r2SCAN predicts that intermetallic Ba2Zn4InAl3 (P-4m2, #115) has an avg. Bader vol. (Ba) of 26.7 Å^3, an avg. Bader vol. (Zn) of 23.3 Å^3, an avg. Bader vol. (In) of 26.4 Å^3 and an avg. Bader vol. (Al) of 19.8 Å^3. r2SCAN+U+rVV10 predicts that PbMnBr6 (P-31m) has an avg. Bader vol. (Pb) of 27.3 Å^3, an avg. Bader vol. (Mn) of 9.9 Å^3 and an avg. Bader vol. (Br) of 35.5 Å^3. r2SCAN predicts that Ba3GeO4 (Pmn21) has an avg. Bader vol. (Ba) of 24.9 Å^3, an avg. Bader vol. (Ge) of 21.9 Å^3 and an avg. Bader vol. (O) of 16.7 Å^3. r2SCAN predicts that intermetallic NiRu4Al5 (P4/mmm, #123) has an avg. Bader vol. (Ni) of 16.9 Å^3, an avg. Bader vol. (Ru) of 21.8 Å^3 and an avg. Bader vol. (Al) of 5.2 Å^3.